{"compound": "Nb7ReRh8", "space_group": "C2/m, No. 12", "system": "long dopant–dopant distance", "method": "CHGNet 0.3.0 (machine-learned potential)", "pair association energy (negative favors association) [eV]": 0.005}
{"compound": "Ca4Y7PbO16", "space_group": "C2/m", "system": "far pair", "method": "DFT (r2SCAN)", "pair association energy (negative favors association) [eV]": -0.730}
{"compound": "Sc2Co7NiAl2", "space_group": "P2_1, No. 4", "system": "middle pair", "method": "optPBE-vdW", "remark": "doubtful: it includes the strain energy of another functional's geometry", "pair association energy (negative favors association) [eV]": 0.023}
{"compound": "Y4Hf4Zn7Cd", "space_group": "I4/mmm", "system": "close pair", "method": "CHGNet 0.3.0 (machine-learned potential)", "pair association energy (negative favors association) [eV]": -0.039}
{"compound": "Cs6Na2Pb7Sb", "space_group": "Cm, No. 8", "system": "middle pair", "method": "r²SCAN+rVV10", "remark": "doubtful", "pair association energy (negative favors association) [eV]": 0.023}